Calculated properties

Task: estimate the HSE06+SOC result for holes in Ag2TiF6 (P-31m) (remark: The holes are so heavy that they may hop rather than move in bands, which the calculation assumes).
Answer: thermopower S with 1e+18 carriers/cm³ at 900 K 918 μV/K, thermopower S with 1e+19 carriers/cm³ at 900 K 720 μV/K, thermopower S with 1e+20 carriers/cm³ at 900 K 522 μV/K and thermopower S with 1e+21 carriers/cm³ at 900 K 322 μV/K